First-principles data

We ran rVV10 on C16H8Se3 (P212121) and found that its volume of the unit cell is 1262 Å³, its number of formula units Z is 4 and its volume per atom is 11.69 Å³.